DFT results

r²SCAN + spin-orbit coupling gives Zr2FeP (Amm2) an orbital moments (spins along a, Fe) of 0.049 μB and an orbital moments (spins along c, Fe) of 0.048 μB.
r²SCAN + spin-orbit coupling predicts that Sc5Co2PdIn2 (P4/mbm) has an orbital moments (spins along a, Co) of 0.032 μB.